{"compound": "epsilon-HfH2", "space_group": "I4/mmm, #139", "method": "GGA-PBE", "unit-cell volume [Å³]": 52.08, "number of atoms in the cell": 6}